Simulation summary

| Formula | Symmetry | Functional | Result |
|---|---|---|---|
| AuAlPCl | R3m | PBE+D3(BJ) | volume of the unit cell (hexagonal axes) 231.3 Å³; number of atoms in the cell 12; volume per atom 19.27 Å³ |
| NaAgSbBr6 | P312 | r²SCAN+rVV10 | volume of the unit cell 271.4 Å³; number of formula units Z 1 |
| AuInS2 | P4_2/m | DFT-HSE06 | volume of the unit cell (8 atoms) 271.7 Å³ |
| SnGe2Te2Se | P1 | DFT-PBEsol | volume of the unit cell (12 atoms) 319.4 Å³ |
| V4CrMo4 | C2/m | SevenNet-l3i5 (machine-learned potential) | volume of the unit cell (18 atoms) 255.8 Å³ |
| Ca2IrRhAl | Imm2 | DFT-r2SCAN | volume of the unit cell 203.9 Å³; number of atoms in the cell 10 |
| Sc3PbSe4 | Pm-3m | DFT-PBEsol | volume of the unit cell 176.2 Å³; number of atoms in the cell 8 |
| Rh3Mg2In | P4/mmm | DFT-PBEsol | volume of the unit cell (Z = 1) 91.05 Å³ |
| BaY2Si3O10 | P2_1/m | DFT-HSE06 | volume of the unit cell (Z = 2) 436.2 Å³ |
| Ti3W3Al2C4 | P-3m1 | DFT-HSE06 | volume of the unit cell (Z = 1) 148.1 Å³ |
| K2WCl6 | Fm-3m | DFT (LDA) | volume of the unit cell 825.3 Å³; number of atoms in the cell 36 |
| bronze-phase TiO2 | - | SevenNet-l3i5 (machine-learned potential) | volume of the unit cell 293.5 Å³; number of formula units Z 8 |